Calculated properties

According to rVV10, TiSn2SiO6 (#146) has a conventional cell volume (hexagonal axes) of 445.5 Å³, a number of atoms in the cell of 30 and a volume per atom of 14.85 Å³.
According to r²SCAN, Au2AgPd6 (#12) has a conventional cell volume of 282.8 Å³ and a number of atoms in the cell of 18.
At the r2SCAN+rVV10 level, Cd2Zn3Se5 (Imm2) shows a conventional cell volume of 492.7 Å³ and a number of formula units Z of 2.
According to GFN1-xTB (tight binding), W3Se4STe (#8) (remark: doubtful: it relaxed to a cell whose proportions differ from the given one's by over 8%) has a conventional cell volume of 332.6 Å³ and a number of formula units Z of 2.
At the WC level, YLaK2O4 (#10) shows a conventional cell volume (Z = 1) of 135.6 Å³.
At the r²SCAN level, Y2Fe2In (P2/m) shows a conventional cell volume of 103.6 Å³ and a number of formula units Z of 1.
According to r²SCAN, Ni7Hf3As4 (#12) has a conventional cell volume (Z = 2) of 383.6 Å³ and a volume per atom of 13.70 Å³.
At the r²SCAN level, SnCuGd (#186) shows a conventional cell volume of 131.6 Å³ and a number of formula units Z of 2.
At the r²SCAN level, TlNiSc2 (#123) shows a conventional cell volume (4 atoms) of 76.86 Å³ and a volume per atom of 19.22 Å³.
According to r2SCAN+rVV10, Mn2Hg3Se3 (#164) has a conventional cell volume of 186.6 Å³ and a number of atoms in the cell of 8.
According to r2SCAN+U, Ni2O5P (#141) has a conventional cell volume (32 atoms) of 334.1 Å³ and a volume per atom of 10.44 Å³.
According to PET-OMat-S (machine-learned potential), ordered Sn1.25Si0.75C (#6) has a conventional cell volume (12 atoms) of 225.9 Å³.
According to optB88-vdW, CoIrRuW (#47) has a conventional cell volume of 54.51 Å³ and a number of atoms in the cell of 4.
At the r2SCAN+D3(BJ) level, H3OI (R3m) shows a conventional cell volume (hexagonal axes) of 245.9 Å³ and a number of formula units Z of 3.
At the LAK level, CaLi (Pm-3m) shows a conventional cell volume of 64.58 Å³ and a number of atoms in the cell of 2.
At the r²SCAN level, IrPTe (P21/c) shows a conventional cell volume (Z = 4) of 231.9 Å³.
At the r2SCAN+rVV10 level, NbAuSe4 (#12) shows a conventional cell volume (24 atoms) of 566.9 Å³ and a volume per atom of 23.62 Å³.
At the r²SCAN level, Ca3Au14Bi (P3m1) shows a conventional cell volume (Z = 1) of 364.7 Å³.
At the MACE-MPA-0 (machine-learned potential) level, Bi2CdO6 (#31) shows a conventional cell volume (18 atoms) of 269.0 Å³.
At the r2SCAN+rVV10 level, GaIn6Sb7 (#146) shows a conventional cell volume (hexagonal axes, Z = 3) of 1415 Å³ and a volume per atom of 33.68 Å³.
At the EAM (force field) level, delta-Al3Pd2 shows a conventional cell volume of 88.49 Å³ and a number of atoms in the cell of 5.
According to GGA-PBEsol, Ir2SrGe2 (#139) has a conventional cell volume of 186.0 Å³, a number of atoms in the cell of 10 and a volume per atom of 18.60 Å³.
At the r2SCAN+rVV10 level, CuPd7 (#225) shows a conventional cell volume (Z = 4) of 458.9 Å³.
At the r²SCAN level, tetradymite Bi2Te2S (R-3m) shows a conventional cell volume (hexagonal axes, Z = 3) of 499.7 Å³.
At the r2SCAN+rVV10 level, CaCl2-type calcium bromide (#58) shows a conventional cell volume of 192.6 Å³, a number of formula units Z of 2 and a volume per atom of 32.10 Å³.
At the SCAN level, ZB gallium(III) arsenide shows a conventional cell volume (8 atoms) of 182.6 Å³.
According to GGA-PBEsol, Pt4VNb3Si4 (#6) has a conventional cell volume of 177.0 Å³ and a number of atoms in the cell of 12.
At the r²SCAN level, CuSn2O3 (#35) shows a conventional cell volume of 412.6 Å³, a number of atoms in the cell of 24 and a volume per atom of 17.19 Å³.
At the r2SCAN+U+rVV10 level, MnAsF8 (#44) shows a conventional cell volume of 241.4 Å³ and a number of formula units Z of 2.
According to PBEsol+D3(BJ), zincblende zinc telluride has a conventional cell volume (Z = 4) of 222.4 Å³.
At the GGA-PBEsol level, W3MoGe3Si5 (P4mm) shows a conventional cell volume of 167.2 Å³ and a number of atoms in the cell of 12.
At the DFT-LDA level, Zn2BaAs2 (#62) shows a conventional cell volume of 434.2 Å³, a number of formula units Z of 4 and a volume per atom of 21.71 Å³.